Simulation summary

Mg4ScPS4 (space group Cmmm); a calculation of effective masses (r2SCAN on HSE06's structure, without spin-orbit coupling) (remark: or more); electron effective mass in the heaviest direction: 50 m0
SrGeI4 (space group P21/m); r2SCAN+rVV10 (remark: or more); electron effective mass in the heaviest direction: 50 m0
tetragonal perovskite PbTiO3; a calculation of effective masses (r2SCAN on HSE06's structure, without spin-orbit coupling) (remark: or more); electron effective mass in the heaviest direction: 50 m0